Computed values

GeO2 (No. 36)
functional: BEEF-vdW
theoretical E_gap: 3.00 eV
experiment: GeO2 (amorphous): optical gap 5.6 eV (absorption edge, fused glass)

Ca4AgSnN2 (No. 38)
functional: PBEsol
theoretical E_gap: 0.00 eV